DFT results

We ran DFT (r2SCAN) on Pd8GaSb2 (space group C2/m) and found that its Pd-4d N(EF) per eV per Pd atom is 0.25, its Ga-4s N(EF) per eV per Ga atom is 0.059, its Ga-4p N(EF) per eV per Ga atom is 0.35, its Sb-5s N(EF) per eV per Sb atom is 0.060 and its Sb-5p N(EF) per eV per Sb atom is 0.44.
When Ca2MnAlO5 (space group Ima2) is calculated with r2SCAN+U, the Ca-3d N(EF) per eV per Ca atom is 0.002, the Mn-3d N(EF) per eV per Mn atom is 0.26, the Al-3p N(EF) per eV per Al atom is 0.003 and the O-2p N(EF) per eV per O atom is 0.053.
We ran DFT (r2SCAN) on BaSrIr2 (space group Amm2) and found that its Ba-5d N(EF) per eV per Ba atom is 0.27, its Sr-4d N(EF) per eV per Sr atom is 0.23 and its Ir-5d N(EF) per eV per Ir atom is 0.42.
When Y3Pd4In4 (space group Immm) is calculated with DFT (r2SCAN), the Y-4d N(EF) per eV per Y atom is 0.93, the Pd-4d N(EF) per eV per Pd atom is 0.16, the In-5s N(EF) per eV per In atom is 0.052 and the In-5p N(EF) per eV per In atom is 0.45.
We ran DFT (r2SCAN) on Y4CNSe2 (space group P2/m) and found that its Y-4d N(EF) per eV per Y atom is 0.44, its C-2p N(EF) per eV per C atom is 0.066, its N-2p N(EF) per eV per N atom is 0.039 and its Se-4p N(EF) per eV per Se atom is 0.057.
We ran DFT (r2SCAN) on RhAl7 (space group Fm-3m) and found that its Rh-4d N(EF) per eV per Rh atom is 0.44 and its Al-3p N(EF) per eV per Al atom is 0.23.
When ScPtAu2 (space group I-4m2) is calculated with DFT (r2SCAN), the Sc-3d N(EF) per eV per Sc atom is 0.46, the Pt-5d N(EF) per eV per Pt atom is 0.11 and the Au-5d N(EF) per eV per Au atom is 0.046.
When Ba2PtGaAl2 (space group P4mm) is calculated with DFT (r2SCAN), the Ba-5d N(EF) per eV per Ba atom is 0.52, the Pt-5d N(EF) per eV per Pt atom is 0.14, the Ga-4s N(EF) per eV per Ga atom is 0.014, the Ga-4p N(EF) per eV per Ga atom is 0.22 and the Al-3p N(EF) per eV per Al atom is 0.27.